{"compound": "BaVMnP2", "space_group": "I-4m2", "system": "-2.25% equibiaxial strain in (001)", "method": "DFT-r2SCAN", "remark": "doubtful", "near-Fermi-level density of states (DOS, window half-width ≈ 0.2 eV) [states/eV per atom]": 0.383, "degree of spin polarisation around EF [%]": -31.34, "maximum local spin moment [μ_B]": 2.899}
{"compound": "Nb5Mn4Ru", "space_group": "P4/mmm", "method": "SCAN+rVV10", "near-Fermi-level density of states (DOS, window half-width ≈ 0.2 eV) [states/eV per atom]": 0.405}